Simulation summary

C$_{4}$H$_{6}$N$_{14}$Ni (space group P-1) was studied in r2SCAN+rVV10, where its avg. Bader charge (Ni) equals 1.29 e, its avg. Bader charge (C) equals 0.72 e, its avg. Bader charge (N) equals -0.36 e and its avg. Bader charge (H) equals 0.14 e.
Within r2SCAN+U, norrishite (KLiMn$_{2}$Si$_{4}$O$_{12}$) is found to have a shortest Si–O bond length of 1.59 Å, a shortest Mn–O bond length of 1.86 Å, a shortest Li–O bond length of 2.09 Å and a shortest K–O bond length of 3.04 Å.
Lu$_{4}$AlN$_{3}$ (space group P6$_{3}$/mmc) was studied in r²SCAN, where its E$_{f}$ equals -1.60 eV per atom.
Ca$_{2}$NiAuN (space group P4/mmm) was studied in r²SCAN, where its ε$_{1}$ at 633 nm equals 2.6 and its optical dielectric constant (imaginary part, 633 nm) equals 12.
GdTi2O5 (space group Pbam) was studied in r2SCAN+U, where its volume equals 12.0 Å³ per atom.
CrTiO4(SO4) (space group P1) was studied in r²SCAN, where its calculated energy gap equals 2.00 eV.
CuScSnS$_{4}$ (space group Imma) was studied in r²SCAN, where its density of states effective mass for electrons equals 0.19 m_e, its CB effective density of states at room temperature equals 2.2e+18 cm⁻³, its gap to the next-higher conduction band equals 0.14 eV, its effective mass of a hole (m*$_{h}$) equals 0.83 m_e, its m$_{h}$* (DOS) equals 1.3 m_e and its hole effective density of states (Nv) at room temperature equals 3.6e+19 cm⁻³.
Within TM, A15 V3Pt (space group Pm-3n) (+1.5% uniaxial strain along [110]) is found to have a density of states within about 0.2 eV of the Fermi energy of 1.430 states/eV per atom.
Nb$_{4}$SnC$_{2}$S (space group P-6m2) was studied in r²SCAN, where its interband contribution to ε$_{2}$ at 0.5 eV equals 48, its interband contribution to ε$_{2}$ at 0.75 eV equals 59, its interband contribution to ε$_{2}$ at 1 eV equals 49, its interband contribution to ε$_{2}$ at 1.25 eV equals 42, its interband contribution to ε$_{2}$ at 1.5 eV equals 31 and its interband contribution to ε$_{2}$ at 2 eV equals 16.
Within r2SCAN+rVV10, CdTcCl$_{6}$ (space group P-31m) is found to have a principal component of the electric field gradient at the cadmium site of -4.28 ×10²¹ V/m², an EFG asymmetry (Cd) of 0.01, a principal component of the electric field gradient at the technetium site of 1.18 ×10²¹ V/m², an EFG asymmetry (Tc) of 0.03, an absolute value of the nuclear quadrupole coupling constant of technetium of 3.70 MHz and a highest Tc NQR frequency of 0.616 MHz.
A neutral As vacancy in wurtzite InAs (space group P63mc) (As-rich) was studied in r2SCAN+rVV10, where its E$_{form}$ equals 2.70 eV.
Within r2SCAN+U, Sr$_{3}$Mn$_{2}$FeO$_{9}$ (space group P-3m1) is found to have a one-dimensional r.m.s. amplitude of vibration of strontium atoms at 0 K of 0.039 Å, a one-dimensional r.m.s. amplitude of vibration of manganese atoms at 0 K of 0.034 Å, a one-dimensional r.m.s. amplitude of vibration of iron atoms at 0 K of 0.037 Å and a one-dimensional r.m.s. amplitude of vibration of oxygen atoms at 0 K of 0.058 Å.